Task: estimate the DFT-r2SCAN result for CaV2As2 (space group I4/mmm, no. 139).
Answer: abs. cross section per particle volume (small sphere in water, 400–700 nm) 16 μm²/μm³ and abs. cross section per particle volume (small sphere in water, 700–1350 nm) 7.6 μm²/μm³

Task: estimate the DFT-HSE06 result for a (01-12)-oriented surface of BiCuF6 (space group R-3, no. 148) (outermost layer F, subsurface 2 F, from the bulk band edges).
Answer: surface EA 6.87 eV

Q: What does DFT-r2SCAN give for ZrFe6Ge4 (space group R-3m, no. 166)?
A: The minimum iron–germanium bond distance d_min is 2.49 Å and the minimum zirconium–germanium bond distance d_min is 2.63 Å.

Q: What does r2SCAN+rVV10 give for ferroelectric orthorhombic ZrO2 (210) covered by WN (0001) (remark: this method failed a lab check: work of separation)?
A: The ideal work of separation (W_sep) is 2.29 J/m².

Task: estimate the r2SCAN shifted to the HSE06 gap result for LiZnAcF6 (space group P312, no. 149).
Answer: RI at 589 nm (polarization ⊥ c) 1.49 and index of refraction along c at a wavelength of 589 nm 1.50

Q: What does DFT-r2SCAN give for BaLa3Au4 (space group Pm, no. 6)?
A: The C46 is 1.6 GPa.

Q: What does rVV10 give for Y2ScInN4 (space group Cmmm, no. 65) (uniaxially strained by -2% along [010])?
A: The volume is 13.7 Å³/atom.

Task: estimate the DFT-r2SCAN result for Cr5Co6Ru (space group Cmmm).
Answer: DOS at E_F 0.56 per eV per atom